r2SCAN run on rhombohedral HgBeZn2S4 (R3m) finished: volume = 19.7 Å³ per atom
r2SCAN+rVV10 run on orthorhombic Cs2NiSb2 (Cmcm) finished: volume = 36.5 Å³ per atom